formula & space group & system & functional & result \\
\hline
Cs2PbGeO4 & Pmmn & - & r²SCAN & electrons per atom (filled shells, Cs 5p) 5.9; band centre from the valence band top (filled shells, Cs 5p) -7.19 eV; electrons per atom (filled shells, Pb 6s) 1.7; band centre from the valence band top (filled shells, Pb 6s) -5.86 eV; electrons per atom (filled shells, Pb 6p) 1.1; band centre from the valence band top (filled shells, Pb 6p) -3.03 eV \\
Al(TeO3)F & P21/c & - & GW (G0W0 from r²SCAN) & calculated least direct gap 6.52 eV; quasiparticle weight at valence top 0.79; quasiparticle weight at conduction bottom 0.83; calculated band gap with spin-orbit coupling 6.41 eV; calculated least direct gap with spin-orbit coupling 6.42 eV \\
Er3Cu3Sb4 & I-43d & - & r²SCAN & shear modulus 56.2 GPa; Young's modulus 138 GPa; Poisson ratio 0.23; density 9.17 g/cm³; hydrostatic bulk modulus 85.6 GPa; universal anisotropy index 0.00 \\
Ga4Cr2O9 & P-3c1 & at 300 K & r²SCAN+U & lattice thermal conductivity (a) 14 W/(m K); lattice thermal conductivity (b) 14 W/(m K); lattice thermal conductivity (c) 15 W/(m K) \\
GaAl3P4 (100) surface & P-43m & terminated by Ga (out of GaAl), with 2 P beneath, from the bulk band edges & r²SCAN & surface electron affinity 3.6 eV \\
BaSrMgBi2 & Cmc21 & - & r²SCAN+rVV10 & shear modulus 19.4 GPa; Young's modulus 48.0 GPa; Poisson ratio 0.24; density 6.00 g/cm³; hydrostatic bulk modulus 28.6 GPa; universal anisotropy index 0.97 \\
TlSbSe2 & P21/c & temperature: 300 & r²SCAN+rVV10 & lattice thermal conductivity in its best direction at 300 K by the Boltzmann equation in r2SCAN 0.59 W/(m K); mean lattice thermal conductivity with one isotope of each element at 300 K by the Boltzmann equation in r2SCAN 0.44 W/(m K); share of the heat-carrying phonons' scattering that is by four-phonon collisions at 300 K by the Boltzmann equation in r2SCAN 12.5 %; free path beyond which half of the heat is carried at 300 K by the Boltzmann equation in r2SCAN 10.7 nm; lattice thermal conductivity along a at 300 K by the Boltzmann equation in r2SCAN 0.32 W/(m K); lattice thermal conductivity along b at 300 K by the Boltzmann equation in r2SCAN 0.59 W/(m K) \\
Pd8InP2 & C2/m & - & r²SCAN & permittivity at 633 nm (ε1) -4.1; permittivity at 633 nm (ε2) 17 \\
Ca5VO6 & C2/m & temp. 600 K & r²SCAN+U & cubic forces at classical thermal displacements percent of harmonic 21; four phonon percent of heat carrying phonons scattering 12 \\
infinite-layer LaNiO2 & - & - & r²SCAN+U & elastic constant (C11) 319 GPa; elastic constant (C12) 135 GPa; elastic constant (C13) 64.7 GPa; elastic constant (C33) 257 GPa; elastic constant (C44) 43.4 GPa; elastic constant (C66) 95.1 GPa \\
Ca3Ir4Ge4 & Immm & - & r²SCAN & unscreened plasma energy of free electrons 3.57 eV; least unscreened plasma energy over polarisations 2.13 eV; lowest plasmon 15.99 eV; plasmonic quality −ε1/ε2 at 633 nm 0.03; sunlight absorbed by an opaque piece 45 %; daylight through a 10 nm film 27 % \\
Ni7Ag2 & P-62m & - & MACE-MPA-0 (machine-learned potential) & bulk modulus 132 GPa \\
Ba4Ir6O19 & I23 & - & r²SCAN & states at Fermi level with spin-orbit coupling 0.46 per eV per atom \\
MoN2 & P-6m2 & (0001)-plane biaxial strain: -2% & PET-MAD-S 1.6 (machine-learned potential) & lowest optical phonon at the zone centre (negative if imaginary) 545.8 cm⁻¹; mean lattice thermal conductivity at 300 K 216.1 W/(m K); lattice thermal conductivity across the c axis at 300 K 209.4 W/(m K); lattice thermal conductivity along the c axis at 300 K 229.4 W/(m K); mean lattice thermal conductivity at 300 K with a single isotope of each element 294.8 W/(m K) \\
CaIr2Al2 & P4/mbm & - & r²SCAN & quadrupole coupling size (Al) 4.20 MHz; highest NQR line (Al) 1.23 MHz \\
Y2CoNiZn & Imm2 & - & r²SCAN & electrons per atom (filled shells, Zn 3d) 9.9; band centre from the Fermi level (filled shells, Zn 3d) -7.20 eV \\